r2SCAN predicts that CaSnO3 (R-3) has an elastic modulus c15 of 14.5 GPa.
r2SCAN predicts that orthorhombic Ba4B11O20F (Cmc2_1, orthorhombic) has a ⟨q_Bader⟩(Ba) of 1.70 e, a ⟨q_Bader⟩(B) of 2.43 e, a ⟨q_Bader⟩(O) of -1.63 e and a ⟨q_Bader⟩(F) of -0.85 e.